{"formula": "PdSi2Zr2", "sg": "P4/mbm, #127", "xc": "PET-OMat-S (machine-learned potential)", "unit cell volume [Å³]": 170.9, "number of atoms in the cell": 10}
{"formula": "C5PbSi5Sn", "sg": "Pm, #6", "xc": "DFT-PBEsol", "unit cell volume (12 atoms) [Å³]": 172.9}
{"formula": "GaIn6Mg2", "sg": "Immm, #71", "xc": "DFT-PBEsol", "unit cell volume [Å³]": 420.9, "number of formula units Z": 2}
{"formula": "I2Yb", "sg": "Pnnm, #58", "xc": "DFT-HSE06", "cell volume V [Å³]": 247.3, "number of atoms in the cell": 6}